{"compound": "GaNiV₄C₂", "space_group": "P6̄m2, No. 187", "method": "r2SCAN", "G [GPa]": 114, "Young modulus [GPa]": 290, "ν": 0.27, "D_calc [g cm⁻³]": 6.57, "bulk modulus −V(∂P/∂V) [GPa]": 209, "universal elastic anisotropy (A_U)": 0.02}
{"compound": "amorphous Ge₀.₂₈Si₀.₂₄As₀.₀₈Se₀.₄", "method": "r2SCAN", "remark": "a learned potential made the glass", "dielectric constant κ (static)": 13.719}
{"compound": "NpMg₂Na₃O₆", "space_group": "C2/m, No. 12", "method": "r2SCAN", "magnitude of the Np spin magnetic moment with spin-orbit coupling [Bohr magnetons]": 1.69, "total spin magnetization with SOC [μB per formula unit]": 1.88}
{"compound": "Ta3PtN", "space_group": "P21/m", "method": "r2SCAN", "V_zz(N) [×10²¹ V/m²]": 0.17, "EFG asymmetry (N)": 0.35, "magnitude of C_Q(N) [MHz]": 0.084, "highest N NQR frequency [MHz]": 0.070}
{"compound": "InPd₂Ca₅", "space_group": "I4/mcm, No. 140", "method": "r2SCAN", "G [GPa]": 19.1, "Young modulus [GPa]": 49.1, "ν": 0.28, "D_calc [g cm⁻³]": 3.88, "bulk modulus −V(∂P/∂V) [GPa]": 37.6, "universal elastic anisotropy (A_U)": 0.78}
{"compound": "SnTiMg₂O₆", "space_group": "R3, No. 146", "system": "free holes", "method": "HSE06+SOC", "Seebeck coefficient α for a doping density of 1e+18/cm³ at 600 K [μV/K]": 868, "Seebeck coefficient α for a doping density of 1e+19/cm³ at 600 K [μV/K]": 670, "Seebeck coefficient α for a doping density of 1e+20/cm³ at 600 K [μV/K]": 471, "Seebeck coefficient α for a doping density of 1e+21/cm³ at 600 K [μV/K]": 274}
{"compound": "WHfN₂", "space_group": "P6₃/mmc, No. 194", "method": "r2SCAN", "volume [Å³ per atom]": 10.8}
{"compound": "Ga₂Nb₂Ti", "space_group": "P4/mbm, No. 127", "method": "r2SCAN", "G [GPa]": 106, "Young modulus [GPa]": 261, "ν": 0.23, "D_calc [g cm⁻³]": 7.47, "bulk modulus −V(∂P/∂V) [GPa]": 163, "universal elastic anisotropy (A_U)": 0.30}
{"compound": "InCu₃", "space_group": "P6₃/mmc, No. 194", "method": "LDA", "D_calc [g cm⁻³]": 9.67, "energy relative to the most stable decomposition products [meV atom⁻¹]": 18, "density of states at the Fermi energy [per eV per atom]": 0.32}
{"compound": "C₂₀H₄₀Cl₂CoN₈O₆", "space_group": "P1̄, No. 2", "method": "r2SCAN+rVV10", "magnetic moment per atom [μB per atom]": 0.04}
{"compound": "InAsO₃", "space_group": "R3m, No. 160", "method": "HSEsol", "enthalpy of formation [eV per atom]": -1.45}
{"compound": "CeRuSn", "space_group": "C2/m", "method": "r2SCAN", "volume [Å³ per atom]": 22.9}
{"compound": "ThAgNSe", "space_group": "P4/nmm, No. 129", "method": "HSE06", "volume [Å³ per atom]": 19.9}
{"compound": "In2GaSb3", "space_group": "C2/m", "system": "C2/m order", "method": "BEEF-vdW", "remark": "doubtful: it includes the strain energy of another functional's geometry", "energy difference ΔE with respect to the Immm ordered configuration [meV atom⁻¹]": -4.458}
{"compound": "NbHfBN", "space_group": "R3m, No. 160", "system": "constrained to the HfNbCN lattice", "method": "GAM", "density of states N(E) averaged over approximately E_F ± 0.2 eV [states/eV per atom]": 0.356, "average v_F [10⁵ m/s]": 5.701}
{"compound": "copper barium tin selenide", "space_group": "Ama2, No. 40", "method": "r2SCAN+rVV10", "occupation n_5p per Ba atom": 6.0, "occupied Ba 5p band centre relative to the VBM [eV]": -13.13, "occupation n_3d per Cu atom": 9.8, "occupied Cu 3d band centre relative to the VBM [eV]": -1.86, "occupation n_5s per Sn atom": 1.3, "occupied Sn 5s band centre relative to the VBM [eV]": -8.46}
{"compound": "AuV2Te6", "space_group": "C2/m", "method": "r2SCAN+rVV10", "DOS at the Fermi level [per eV per atom]": 0.39}
{"compound": "In4AlAsSb4", "space_group": "R3m", "method": "r2SCAN", "lowest q = 0 optical phonon frequency ν_opt (minus sign if imaginary) [cm⁻¹]": 27.56}
{"compound": "(112̄0)-oriented In₄CdAs₄Se surface", "space_group": "R3m, No. 160", "system": "thickness t = 8.6 Å", "method": "LDA", "calculated electronic band gap [eV]": 0.79}
{"compound": "AlY₂Ge₆", "space_group": "C2/m, No. 12", "method": "r2SCAN", "ρλ figure of merit along the worst transport axis [×10⁻¹⁶ Ω m²]": 57.1}
{"compound": "Au₄Sr₃Si₄", "space_group": "Immm, No. 71", "method": "r2SCAN", "calculated band gap with SOC [eV]": 0.00}
{"compound": "Ag₈Co", "space_group": "I4/mmm, No. 139", "method": "vdW-DF-cx", "remark": "doubtful: it includes the strain energy of another functional's geometry", "enthalpy of formation [eV per atom]": 0.18}
{"compound": "CuPS", "space_group": "Pnma, No. 62", "method": "r2SCAN+rVV10", "magnetic moment per atom [μB per atom]": 0.00}
{"compound": "MnCu₂Br₆", "space_group": "C2/c, No. 15", "method": "r2SCAN+U+rVV10", "calculated electronic band gap [eV]": 0.50}